crystal	space group	case	lab value	functional	remark	result
a-Te₄₈Ge₃₀Sb₁₆Se₆	-	-	-	r2SCAN+rVV10	a learned potential made the glass; its conductivities tend to be high	Cahill-Watson-Pohl minimum thermal conductivity at T = 300 K 0.28 W/(m K); Cahill–Pohl κ_min(T → ∞) 0.28 W/(m K); longitudinal sound velocity vl 2.44 km s⁻¹; transverse acoustic velocity 1.33 km s⁻¹
Mg2SiO4	P-3m1	Li on Mg's site, site 3f at 0.5 0 0.5	-	DD-RSH-CAM	further charges may be stable	(0/-) defect level above the top of the valence band 2.76 eV; (0/-) defect level below the bottom of the conduction band 6.35 eV
barium peroxide (001) with a silver zinc tin sulfide (001) overlayer	-	-	-	r2SCAN+rVV10 with HSE06 band edges	-	valence band offset ΔEv (positive if lower in BaO₂) 0.73 eV; conduction band offset ΔEc (positive if lower in BaO₂) -1.80 eV
Tl3Cu3Ta2S8	C2	S vacancy, site 4c at 0.17 1.0 0.93	-	r2SCAN+rVV10 with HSE06 band edges	further charges may be stable	(-/2-) defect level above the top of the valence band 2.44 eV; (-/2-) defect level below the bottom of the conduction band 0.18 eV
KNa4CuO2Te	P4/mmm	-	-	r2SCAN	-	principal EFG component Vzz at the O site 3.49 ×10²¹ V/m²; O quadrupolar asymmetry parameter ηQ 0.00; size of the O NMR quadrupolar coupling CQ 2.16 MHz; max. NQR freq. (O) 0.648 MHz; principal EFG component Vzz at the Te site 17.4 ×10²¹ V/m²; Te quadrupolar asymmetry parameter ηQ 0.00
CuGaGeS4	I-4	-	CuGaGeS4 (tetragonal): density 3.88 g/cm³ (calculated from lattice parameters, X-ray)	r2SCAN	-	modulus of elasticity in shear 33.6 GPa; elastic modulus (E) 83.0 GPa; Poisson ratio (ν) 0.24; density 3.93 g/cm^3; inverse volume compressibility 52.4 GPa; elastic anisotropy (universal index) 0.74
LaRhPdGe2	P4/nmm	-	-	r2SCAN	-	principal EFG component Vzz at the Pd site 4.62 ×10²¹ V/m²; Pd quadrupolar asymmetry parameter ηQ 0.00; size of the Pd NMR quadrupolar coupling CQ 73.7 MHz; max. NQR freq. (Pd) 22.1 MHz
NiO₆Pt₂	P3̄1m	at 300 kelvin	-	r2SCAN+U	metallic, and in good metals electrons carry most of the heat; the lattice part leaves out scattering by electrons, so may be too high	a-axis lattice thermal conductivity of a single 100 nm grain 16 W/(m K); b-axis lattice thermal conductivity of a single 100 nm grain 16 W/(m K); lattice contribution to the thermal conductivity along c within one grain of size 100 nm 6.4 W/(m K)
BaPdIn	Pbcm	(100) surface	-	RPA, on RPBE's structures	-	E_ads^RPA(CO) -0.87 eV
CeNpO₆Tl₂	Fm3̄m	-	-	r2SCAN	-	formation energy -2.55 eV per atom
C₃₂H₂₈MnO₁₀	P1̄	-	-	r2SCAN+rVV10 shifted to the HSE06 gap	-	index of refraction at 23° to the a-axis for a wavelength of 589 nm 1.66; index of refraction at 26° to the b-axis for a wavelength of 589 nm 1.99; principal refractive index at 589 nm (axis inclined 30° to c) 2.01
AuCo₂In₃Ni₄	Pm	-	-	HSE06	-	net magnetic moment μ 0.62 μB/atom
Ca₃LaMg₂	Pmc2₁	-	-	r2SCAN	-	mean atomic volume 34.9 Å^3/atom
W3MnB4	Pmm2	-	-	r2SCAN	-	calculated Eg 0.00 eV
Y2RuIrIn	Imm2	-	-	r2SCAN	-	electron-phonon resistivity at 300 K 43.0 uOhm cm
LiCoN	Pnma	-	-	r2SCAN	-	VB1–VB2 splitting in the spin channel of the VBM 0.06 eV
SrCo3(PO4)3	Imma	at 300 K	-	r2SCAN+U	-	median mean free path of heat carriers 39 nm; median phonon group velocity (heat-carrying modes) 3.2 km s⁻¹; median phonon scattering time for heat-carrying modes 9.1 ps
Fm-3m Rb2S(110) on F-43m GaAs(100), fit 2	-	-	-	r2SCAN+rVV10 with HSE06 band edges	-	valence band offset ΔEv (positive if lower in GaAs) -1.02 eV; conduction band offset ΔEc (positive if lower in GaAs) 0.631 eV
chalcopyrite CuGaSe₂	I4̄2d	Seᵢ, growth conditions giving the lowest defect formation energy	-	r2SCAN with HSE06 band edges	-	defect formation energy at the valence band maximum (q = +1) 2.32 eV; defect formation energy at the valence band maximum (q = 0) 2.62 eV; defect formation energy at the valence band maximum (q = -1) 4.39 eV; defect formation energy at the valence band maximum (q = -2) 5.88 eV
N₂RuZr₄	Cmcm	Hf_Zr (next to 2 N and 2 Ru), 1 out of 16	-	PBEsol	doubtful: it relaxed to a cell whose proportions differ from the given one's by over 8%	electronic DOS in a window of about ±0.4 eV centered on the Fermi energy 0.505 states/eV per atom
BiLaSn	Cmcm	spin-orbit: if heavy	-	the Boltzmann equation for a metal (on r2SCAN's electron-phonon coupling, with PBEsol's spin-orbit correction)	-	intrinsic (phonon-limited) resistivity ρe-ph at T = 300 K (r²SCAN plus SOC correction, if any) 36.92 uOhm cm; phonon-limited resistivity at 300 K along the most conductive direction (r2SCAN, with any spin-orbit correction) 24.44 uOhm cm; maximum-to-minimum directional resistivity ratio from r2SCAN with any spin-orbit coupling correction 7.48; electron mean free path λ at 300 K (r2SCAN, with any SOC correction) 7.8 nm; electron momentum relaxation time at 300 K (Drude model) 11.0 fs; electrical resistivity of a square nanowire 8 nm wide at 300 K (r2SCAN, with any SOC correction) 49.6 uOhm cm
Am₂CoO₁₄S₂Te₂	P1̄	-	-	r2SCAN+U	-	electron mass 26° off the [111̄] direction 20 m_e; electron mass 19° off the [011] direction 28 m_e
B₂CeCs₂O₆	R3̄m	-	-	r2SCAN	-	Cs 5p orbital occupancy per atom 5.9; band center ε_5p − E_VBM of occupied Cs states -6.97 eV; Ce 5d orbital occupancy per atom 1.5; band center ε_5d − E_VBM of occupied Ce states -3.51 eV; Ce 4f orbital occupancy per atom 0.9; band center ε_4f − E_VBM of occupied Ce states -1.77 eV
CuRh₃Zr₈	P4/mmm	-	-	r2SCAN	-	spectral reflectance R(λ) at 450 nm 56 %; spectral reflectance R(λ) at 550 nm 60 %; spectral reflectance R(λ) at 633 nm 59 %; spectral reflectance R(λ) at 650 nm 59 %